Simulation summary

formula; space group; theory; result
In2SrBa2As4; C2/m, No. 12; DFT-PBEsol; unit-cell volume (18 atoms) 525.3 Å³
MnCr2Ti; F-43m, No. 216; optB88-vdW; "unit cell volume (16 atoms) 193.7 Å³; volume per atom 12.11 Å³"
In4PBiSb2; Amm2, No. 38; PET-MAD-S 1.6 (machine-learned potential); conventional cell volume (16 atoms) 532.3 Å³
NiCaSrSi; R3m, No. 160; r2SCAN+rVV10; "cell volume V (hexagonal axes, Z = 3) 335.3 Å³; volume per atom 27.94 Å³"
ordered ZrS0.5Se1.5; P3m1, No. 156; PBE+D3(BJ); cell volume (6 atoms) 142.4 Å³
Mn5Cd3O8; I-43m, No. 217; r2SCAN+U; conventional cell volume (64 atoms) 919.0 Å³
ordered Mg0.2Cd0.4Hg0.4Se; I-4m2, No. 119; DFT-HSE06; unit-cell volume (20 atoms) 572.8 Å³
Cu5In3O4; Pm, No. 6; DFT-PBEsol; "volume of the unit cell 182.7 Å³; number of formula units Z 1"
Ti2ZnSrN4; P4mm, No. 99; DFT-HSE06; unit cell volume (Z = 1) 106.5 Å³
Pd3V2; I4/mmm, No. 139; DFT-HSE06; "volume of the unit cell 139.6 Å³; number of atoms in the cell 10"
Zn17Lu2; R-3m, No. 166; PET-OMat-S (machine-learned potential); "volume of the conventional unit cell (hexagonal axes) 904.0 Å³; number of atoms in the cell 57"
Ga2YLaO6; R32, No. 155; DFT-PBE; "unit cell volume (hexagonal axes) 354.0 Å³; number of formula units Z 3"